First-principles data

Au-Zn compound AuZn [P2_13], (001) surface, 5.0 Å film by PBEsol -> work function 4.8 eV
La2Sn5 [Cmmm], (001) surface, ending in 7 Sn over La4Sn3 by r2SCAN -> work function 4.5 eV
Ti-W-Os compound Ti8W2Os [C2/m], (11-1) surface by r2SCAN -> work function 3.2 eV
zirconium sulfide Zr9S2 [I4_1/amd], (001) surface, terminated by 2 Zr over 4 S by r2SCAN -> work function 3.5 eV
Ba4SbBiO [I4mm], (100) surface, 7.8 Å film by PBEsol -> work function 2.7 eV
Ti2CuBe3 [P63/mmc], (10-11) surface by r2SCAN -> work function 4.1 eV
dysprosium rhodium germanide DyRh2Ge2 [I4/mmm], (101) surface, terminated by a half-occupied layer of Dy over Rh by r2SCAN -> work function 3.6 eV
samarium platinum silicide SmPt2Si2 [P4/nmm], (101) surface, terminated by 2 Sm over PtSi by r2SCAN -> work function 2.4 eV
yttrium scandium antimonide YScSb [P4/nmm], (100) surface, 10.7 Å film by MS-PBEl -> work function 3.4 eV
nickel platinum iridium oxide NiPtIrO6 [P-31c], (0001) surface, terminated by 3 O over PtIr by r2SCAN -> work function 7.9 eV
NiIn6Bi2 [P-62m], (10-10) surface, 13.8 Å film by PBEsol -> work function 4.2 eV
Zr-Fe compound Zr3Fe [C2/m], (20-1) surface, terminated by Zr over ZrFe by r2SCAN -> work function 3.2 eV
Sc-Zn compound Sc3Zn5 [I4/mmm], (101) surface, terminated by a half-occupied layer of Sc over Zn and Sc by r2SCAN -> work function 3.3 eV
Ba-La compound Ba8La [I4/mmm], (100) surface, 6.3 Å film by r²SCAN+SOC -> work function 2.5 eV
chromium germanium carbide (Cr2GeC) [Pmmn], (001) surface by r2SCAN -> work function 4.8 eV
Na-Sr-Tl compound NaSr5Tl6 [Immm], (123) surface by r2SCAN -> work function 3.1 eV
Ti-Cu compound TiCu2 [Cmcm], (010) surface, 4.5 Å film by PBEsol -> work function 4.6 eV
Hf6Fe5Co [Immm], (001) surface, 19.8 Å film by PBEsol -> work function 4.3 eV
In [I4/mmm], (001) surface, ending in In over In by r2SCAN -> work function 4.0 eV; vs lab value: In (I4/mmm): work function = 4 eV
Sn-Hg-Bi compound Sn2HgBi2 [P-1], (100) surface, 8.8 Å film by r2SCAN -> work function 4.3 eV
TiTa2Nb6 [C2/m], (001) surface, 5.0 Å film by PBEsol -> work function 3.8 eV
zirconium copper silicide Zr2CuSi4 [Cmcm], (041) surface by r2SCAN -> work function 4.8 eV
cubic Laves phase LuAl2 [Fd-3m], (111) surface, ending in 3 Al over Lu by r2SCAN -> work function 4.4 eV
strontium ruthenium iridium oxide Sr2RuIrO6 [R-3], (11-20) surface, terminated by 2 O over O by r2SCAN -> work function 4.8 eV
zirconium niobium carbide ZrNb5C6 [C2/m], (131) surface by r2SCAN -> work function 3.5 eV
Sr-Ag-Al compound SrAgAl6 [P4/mmm], (001) surface, terminated by Sr over Al by r2SCAN -> work function 2.2 eV
Ag-Cu-Zn compound AgCuZn2 [I-4m2], (100) surface, 7.4 Å film by HSE06 (remark: doubtful) -> work function 4.2 eV
La-Ir-Sn compound LaIrSn3 [I4mm], (100) surface, 4.8 Å film by HSE12s -> work function 4.1 eV
Nb4RhPt3 [C2/m], (20-1) surface, ending in Pt over Nb, Pt, Nb and Rh by r2SCAN -> work function 4.1 eV
Au2AgZn [P4/mmm], (110) surface, 4.2 Å film by HSE12s (remark: doubtful) -> work function 4.4 eV
Re-Be compound ReBe3 [Pm-3m], (110) surface by PBEsol -> work function 5.0 eV
Sc-Au-In compound ScAuIn [P-62m], (10-10) surface, 17.6 Å film by SOGGA -> work function 4.4 eV